Simulation summary

When orthorhombic ZnSeO$_4$ [Cmcm] is calculated with SevenNet-l3i5 (machine-learned potential), the conventional cell volume is 310.8 Å³ and the number of formula units Z is 4.
We ran DFT-PBEsol on tetragonal In$_3$GaS$_4$ [I-42m] and found that its conventional cell volume (16 atoms) is 371.7 Å³.
When hexagonal TaAsCl [P-6m2] is calculated with PBE+D3(BJ), the conventional cell volume is 116.1 Å³, the number of formula units Z is 2 and the volume per atom is 19.36 Å³.
We ran HSEsol on TiRh2In [P4/mmm] and found that its conventional cell volume is 60.39 Å³ and its number of formula units Z is 1.
We ran WC on orthorhombic LiVF$_4$ [Cmmm] and found that its conventional cell volume (12 atoms) is 130.8 Å³ and its volume per atom is 10.90 Å³.
When β-CrPO$_4$ is calculated with r2SCAN+U, the conventional cell volume is 247.7 Å³ and the number of formula units Z is 4.
When antifluorite K$_2$Te is calculated with DFT-PBEsol, the conventional cell volume is 529.9 Å³, the number of atoms in the cell is 12 and the volume per atom is 44.16 Å³.
We ran HISS on cubic CdRhNiSn [F-43m] and found that its conventional cell volume (16 atoms) is 247.8 Å³.
When tetragonal Ca$_4$BiSe$_2$I [I4/mmm] is calculated with TPSSh, the conventional cell volume (Z = 2) is 486.7 Å³.
We ran DFT-r2SCAN on orthorhombic RbPuWO$_6$ [Imma] and found that its conventional cell volume (Z = 4) is 609.1 Å³.
When rhombohedral Al$_2$B$_5$N$_6$P [R3m] is calculated with DFT-HSE06, the conventional cell volume (hexagonal axes) is 333.0 Å³, the number of atoms in the cell is 42 and the volume per atom is 7.928 Å³.
We ran r2SCAN+U on FeAlF5 [Immm] and found that its conventional cell volume (Z = 2) is 165.3 Å³.
We ran DFT-r2SCAN on Bi12O16(AsO4) [I23] and found that its conventional cell volume (Z = 2) is 1084 Å³ and its volume per atom is 16.42 Å³.
We ran DFT-PBEsol on rhombohedral RuFe$_3$Pb$_4$ [R3] and found that its conventional cell volume (hexagonal axes) is 451.2 Å³, its number of atoms in the cell is 24 and its volume per atom is 18.80 Å³.
When hexagonal NiGa$_2$Al$_6$ [P-62m] is calculated with DFT-r2SCAN, the conventional cell volume (Z = 1) is 142.0 Å³.
We ran DFT-PBE on monoclinic MnFe$_6$ [C2/m] (remark: doubtful) and found that its conventional cell volume is 152.3 Å³ and its number of formula units Z is 2.
We ran PBE+U on tetragonal Sr$_2$TiSnO$_6$ [I4/m] and found that its conventional cell volume (20 atoms) is 264.7 Å³.
When orthorhombic LaPtNi$_2$Pd$_2$ [Cmmm] is calculated with MACE-MPA-0 (machine-learned potential), the conventional cell volume (Z = 2) is 208.4 Å³.
When Cs2AgMoCl6 [R-3m] is calculated with r2SCAN+U+rVV10, the conventional cell volume (hexagonal axes) is 1693 Å³ and the number of atoms in the cell is 60.
We ran DFT-r2SCAN on beta-Si3N4 [P63/m] and found that its conventional cell volume (14 atoms) is 145.6 Å³.
We ran DFT-PBEsol on cubic SrMgGe [F-43m] and found that its conventional cell volume is 340.0 Å³, its number of formula units Z is 4 and its volume per atom is 28.34 Å³.
When monoclinic CSi$_3$ [Cm] is calculated with DFT-r2SCAN, the conventional cell volume (Z = 4) is 232.5 Å³.
We ran DFT-HSE06 on tetragonal Ni$_4$Zn$_3$Al [I4/mmm] and found that its conventional cell volume is 188.7 Å³ and its number of atoms in the cell is 16.
We ran DFT-r2SCAN on cubic Mn$_2$FeSi [F-43m] and found that its conventional cell volume is 180.6 Å³ and its number of atoms in the cell is 16.
We ran DFT-r2SCAN on D019 Fe$_3$Sn and found that its conventional cell volume (8 atoms) is 113.4 Å³.
When Zn3Hg3Se5Te [C2/m] is calculated with MACE-MPA-0 (machine-learned potential), the conventional cell volume (24 atoms) is 572.5 Å³.
We ran r2SCAN+rVV10 on rhombohedral NaPdF$_6$ [R-3] and found that its conventional cell volume (hexagonal axes) is 311.5 Å³ and its number of formula units Z is 3.
We ran DFT-PBEsol on trigonal CoNiCu [P3m1] and found that its conventional cell volume (Z = 1) is 32.03 Å³ and its volume per atom is 10.68 Å³.
When cubic NaKO [F-43m] is calculated with SevenNet-0 (machine-learned potential), the conventional cell volume is 226.1 Å³ and the number of formula units Z is 4.
When rhombohedral TiNbCAl [R3m] is calculated with DFT-PBE, the conventional cell volume (hexagonal axes, 12 atoms) is 173.6 Å³.
When Pt2AuTe6 [P-31m] is calculated with DFT-r2SCAN, the conventional cell volume (9 atoms) is 232.3 Å³.
We ran DFT-HSE06 on trigonal Ba$_3$N$_2$ [P-3m1] and found that its conventional cell volume (Z = 1) is 154.3 Å³.